{"formula": "Pm3̄m YMg(110) deposited on Ia3̄ Gd₂O₃(110)", "xc": "r2SCAN+rVV10", "remark": "this method failed a lab check: work of separation", "work per unit area to separate the interface into two free surfaces [J/m²]": 1.89}
{"formula": "Pnnm CaCl₂(010) deposited on Fd3̄m Si(100), fit 4", "xc": "r2SCAN+rVV10", "work per unit area to separate the interface into two free surfaces [J/m²]": 0.440, "minimum interfacial distance [Å]": 2.14, "interface dipole potential step ΔV [eV]": -0.0156}
{"formula": "Fm-3m Al(100) on Pnma Sr2Sn(001)", "xc": "r2SCAN+rVV10", "remark": "this method failed a lab check: work of separation", "work per unit area to separate the interface into two free surfaces [J/m²]": 1.23}
{"formula": "Pb(001)/LaOCl(001) interface", "xc": "r2SCAN+rVV10", "remark": "this method failed a lab check: a work of adhesion's change between two substrates", "reversible work per unit area to separate the interface into two free surfaces [J/m²]": 0.24, "min(W_sep, 2γ_metal) [J/m²]": 0.24, "Young's contact angle [°]": 119}